Q: What does r2SCAN give for Ba₃Ag₄Ga₄ (space group #71)?
A: The unscreened Drude plasma frequency ħω_p is 3.66 eV, the lowest principal unscreened plasma frequency is 2.72 eV, the lowest plasmon energy is 9.66 eV, the −ε_1/ε_2 at 633 nm is 1.2, the solar absorptivity of the opaque material is 31 % and the T_lum (film thickness 10 nm) is 43 %.